First-principles data

formula & space group & case & method & remark & result \\
\hline
CdHPO3 & R-3 & - & r2SCAN meta-GGA & - & closest H–P contact distance 1.40 angstrom; closest P–O contact distance 1.53 angstrom; closest Cd–O contact distance 2.25 angstrom \\
LaScPd2Zn2 & P-3m1 & - & r2SCAN meta-GGA & - & Sc NQCC (absolute value) 11.8 MHz; highest ν_NQR(Sc) 2.53 MHz; EFG tensor eigenvalue Vzz for Pd 8.52 ×10²¹ V/m²; EFG asymmetry parameter η at the Pd site 0.00; Pd NQCC (absolute value) 136 MHz; highest ν_NQR(Pd) 40.8 MHz \\
Mn₂Rh₃Pt₃ & Pmmm, #47 & - & r2SCAN meta-GGA & - & Mn spin moment magnitude (with SOC) 3.92 Bohr magnetons \\
hexagonal Ti(0001) deposited on orthorhombic BiTi₈O₇(010) & - & - & r2SCAN+rVV10 & - & separation work 3.35 J/m²; shortest nearest-neighbour distance across the interface 2.22 angstrom; Φ(Ti) − Φ(BiTi₈O₇) 1.40 eV \\
In₇GeIrO₈ & F4̄3m, #216 & absolute temperature 300 K & r2SCAN meta-GGA & - & median free path ℓ of the phonons that carry heat 76 nm; median group velocity vg of the heat carriers 2.8 km/s; median lifetime of heat-carrying phonons 28 ps \\
I-42d AgAlTe2(110) on I-42d CuInTe2(110), fit 3 & - & - & r2SCAN+rVV10 & this method missed its lab check & VBO (AgAlTe₂ relative to CuInTe₂) -0.55 eV; CBO (AgAlTe₂ relative to CuInTe₂) 0.74 eV \\
Tl₄U₃PuO₁₂ & C2/m, #12 & - & r2SCAN+U & - & Pu spin moment magnitude (with SOC) 3.40 Bohr magnetons \\
LuSc2S3 & P-3m1 & - & r2SCAN meta-GGA & - & ρ0 × λ (∥ c) 10.38 10⁻¹⁶ Ω m² \\
C₁₂H₁₂ClNO₅ & P2₁, #4 & - & r2SCAN+rVV10 & - & C 2p orbital occupancy per atom 2.6; occupied C 2p band center relative to the valence band maximum -4.94 eV; H 1s orbital occupancy per atom 0.7; occupied H 1s band center relative to the valence band maximum -5.50 eV; O 2p orbital occupancy per atom 4.6; occupied O 2p band center relative to the valence band maximum -3.61 eV \\
Ca₂Pt₂ZnSn₃ & Cm, #8 & - & r2SCAN meta-GGA & metallic, and in good metals electrons carry most of the heat & Pugh ratio (K/G) 1.98; longitudinal speed of sound 3.80 km/s; transverse elastic wave velocity vt 2.09 km/s; average acoustic velocity 2.33 km/s; Debye temperature 248 K; lower limit of lattice thermal conductivity 0.57 W/(m·K) \\
Cu₅ZnAl₂ & P4/mmm, #123 & - & r2SCAN meta-GGA & - & real relative permittivity (n² − k²) at 633 nm -4.7; imaginary permittivity ε″ at 633 nm 2.7 \\
Sr2NiAuSn4 & Amm2 & - & r2SCAN meta-GGA & - & optical reflectivity R at 450 nm 48 %; optical reflectivity R at 550 nm 45 %; optical reflectivity R at 633 nm 46 %; optical reflectivity R at 650 nm 47 % \\
SrCoAl₄ & Pmma, #51 & - & r2SCAN meta-GGA & - & mean interband ε″ (800–2500 nm) 18 \\
TiMnAl₆ & P4/mmm, #123 & - & r2SCAN meta-GGA & - & enthalpy of formation -0.35 eV per atom \\
Rb₄Ac₃BiS₈ & R3̄m, #166 & - & HSE06 hybrid DFT & - & calculated Eg^SOC 2.89 eV \\
A15 Mo3Al & Pm-3n & (110) surface, ending in Al over Mo and, on the other side, ending in Mo over Mo and Mo & r2SCAN meta-GGA & - & surface energy averaged over both terminations 3.05 J/m²; mean surface stress (fxx + fyy)/2 (tension positive) 3.6 N/m \\